Calculated properties

[PBEsol] Cu5Ni4 in I4/mmm: magnetic moment = 0.1 μB per atom
[r2SCAN] Bi1 In1 O3 in Pna2₁: elastic tensor component C11 = 200 GPa, elastic tensor component C12 = 97.9 GPa, elastic tensor component C13 = 90.9 GPa, elastic tensor component C22 = 187 GPa, elastic tensor component C23 = 65.6 GPa, elastic tensor component C33 = 111 GPa
[r2SCAN+rVV10 with HSE06 band edges] Pmc21 AlInN2(010) [wurtzite (10-10)] on I-42m Ag2ZnSnS4(001): valence band lineup (AlInN₂ measured from Ag₂ZnSnS₄) = -0.51 eV, conduction band lineup (AlInN₂ measured from Ag₂ZnSnS₄) = 0.68 eV
[the RPA on formation and cohesion (on r2SCAN's orbitals)] Al1 P1 S4 in P4̄2c: cohesive energy E_coh from ACFDT-RPA = 3.64 eV per atom, RPA energy of formation ΔEf = -0.73 eV per atom
[r2SCAN] Ca3 In2 P4 in Pnnm: energy offset between the first and second valence bands = 0.08 eV
[r2SCAN + SOC] Au2 S1 Se1 in Cm, CB electrons (remark: The undoped crystal's own electrons and holes change the coefficient by 10 μV/K or more up to 10¹⁸ per cm³ at 300 K, up to 10¹⁹ at 600 K and up to 10²⁰ at 900 K, and the second set's often at heavier doping and lower temperature too. Those values hang on the gap, and on giving electrons and holes the same relaxation time. r2SCAN usually makes a gap too narrow. HSE06 gives these bands a gap of 0.55 eV): thermopower at 900 K for a doping level of 1e+18 cm⁻³ = -97 uV/K, thermopower at 900 K for a doping level of 1e+19 cm⁻³ = -127 uV/K, thermopower at 900 K for a doping level of 1e+20 cm⁻³ = -186 uV/K, thermopower at 900 K for a doping level of 1e+21 cm⁻³ = -71 uV/K
[SevenNet-l3i5 (machine-learned potential)] O6 Pb1 Ru1 Sc2 in R3, under biaxial strain of +1% in the (0001) plane: minimum optical phonon frequency ω_min at the Γ point (imaginary modes negative) = 81.48 cm-1
[r2SCAN+U] F7 Mn1 Na3 in Cm: per-atom electron population of the occupied Mn(3d) states = 4.6, barycentre of the filled part of the Mn 3d band referenced to the valence band edge Ev = -4.99 eV, per-atom electron population of the occupied F(2p) states = 5.6, barycentre of the filled part of the F 2p band referenced to the valence band edge Ev = -3.16 eV